DFT results

According to r²SCAN, of the electrons alone, at long wavelengths, SnCd5Li6Sb4 (I-4) has an index of refraction (n) of 3.804 and a birefringence δ of 0.069. According to LDA, baghdadite (ZrCa3Si2O9) (remark: of the electrons alone, at long wavelengths) has an index of refraction (n) of 1.84 and a birefringence δ of 0.0259. In the lab, ZrCa3Si2O9 (P21/c) shows a refractive index of 1.658 (baghdadite, single crystal, at 589 nm, middle principal value, natural, about 11% Ti on Zr site). At the PBEsol, of the electrons alone, at long wavelengths level, Al4Na2O7 (P-3) shows an index of refraction (n) of 1.732 and a birefringence δ of 0.012. At the HSEsol level, rhombohedral potassium iodate (R3m) (remark: of the electrons alone, at long wavelengths) shows an index of refraction (n) of 1.82 and a birefringence δ of 0.139. Measurements on KIO3 (monoclinic) find a refractive index of 1.828 (single crystal, at 589 nm, middle principal value).